Calculated properties

HSE12 gives TiIrRhAl (space group I-4m2) a lowest q = 0 optical phonon frequency ν_opt (minus sign if imaginary) of 146.7 cm⁻¹.
DFT (PBEsol) predicts that In3Al2AsSb4 (space group R3m) (-1% (0001) biaxial strain) has a lowest q = 0 optical phonon frequency ν_opt (minus sign if imaginary) of 26.64 cm⁻¹.
SevenNet-l3i5 (machine-learned potential) predicts that NiSc (space group Cmcm) has a lowest q = 0 optical phonon frequency ν_opt (minus sign if imaginary) of 105.7 cm⁻¹.
MACE-MPA-0 (machine-learned potential) predicts that Cd2Zn2S3Te (space group R3m) (-3% (0001) biaxial strain) has a lowest q = 0 optical phonon frequency ν_opt (minus sign if imaginary) of 23.33 cm⁻¹.
MACE-MPA-0 (machine-learned potential) predicts that Sr2Au3Ge (space group R-3m) (-0.75% biaxial strain in the (0001) plane) has a lowest q = 0 optical phonon frequency ν_opt (minus sign if imaginary) of 21.25 cm⁻¹.
r2SCAN meta-GGA predicts that BaCu2P4 (space group Fddd) (at the lattice parameters of BaAu2P4) has a lowest q = 0 optical phonon frequency ν_opt (minus sign if imaginary) of -26.24 cm⁻¹.
DFT (PBEsol) predicts that Co4PdNi (space group P-6m2) has a lowest q = 0 optical phonon frequency ν_opt (minus sign if imaginary) of 75.64 cm⁻¹.
DFT (PBEsol) predicts that HfNbV4 (space group F-43m) has a lowest q = 0 optical phonon frequency ν_opt (minus sign if imaginary) of 153.0 cm⁻¹.